Calculated properties

* BaPdSi3 (space group I4mm): DFT (r2SCAN) C_v(50 K) 31.5 J/(mol K), C_v(100 K) 72.5 J/(mol K), C_v(200 K) 106.0 J/(mol K), C_v(298 K) 115.5 J/(mol K), C_v(600 K) 122.5 J/(mol K), C_v(1000 K) 124.0 J/(mol K)
* InAlSb2 (space group R3m): r2SCAN+rVV10 S_vib(50 K) 26.0 J/(mol K), S_vib(100 K) 61.6 J/(mol K), S_vib(200 K) 115.6 J/(mol K), S_vib(298 K) 152.0 J/(mol K), S_vib(600 K) 219.6 J/(mol K), S_vib(1000 K) 270.0 J/(mol K)
* MgCdSeS (space group P3m1): r2SCAN+rVV10 S_vib(50 K) 21.2 J/(mol K), S_vib(100 K) 51.6 J/(mol K), S_vib(200 K) 102.0 J/(mol K), S_vib(298 K) 137.2 J/(mol K), S_vib(600 K) 204.0 J/(mol K), S_vib(1000 K) 254.4 J/(mol K)
* Cu3SF (space group P212121): PET-MAD, harmonic, at constant volume, on a structure that the potential relaxed and DFT didn't harmonic heat capacity at 298 K by a learned potential 116.0 J/(mol K)
* YScSi2O7 (space group C2): PET-OMAD-S (machine-learned potential) average linear thermal expansion coefficient at 300 K 0.819 ppm/°C, overall Grueneisen parameter (T = 300 K) 0.146, isobaric heat capacity at 300 K 188.6 J/(mol K), standard entropy at 298.15 K 178.0 J/(mol K)
* YMgRhAg (space group F-43m): DFT (r2SCAN) E above hull 95 meV atom⁻¹, cohesive energy E_c 3.98 eV per atom, DOS at the Fermi level 0.63 per eV per atom, γ_bare 5.96 mJ/(mol K²), density 6.99 g/cm³
* Ir2Ga (space group Pm): r2SCAN, harmonic, at constant volume harmonic heat capacity C_V at 298 K (r2SCAN) 71.4 J/(mol K)
* Pd(NO3)2 (space group P21/c): r2SCAN+rVV10 S_vib(50 K) 15.3 J/(mol K), S_vib(100 K) 47.7 J/(mol K), S_vib(200 K) 107.1 J/(mol K), S_vib(298 K) 155.7 J/(mol K), S_vib(600 K) 268.2 J/(mol K), S_vib(1000 K) 368.1 J/(mol K)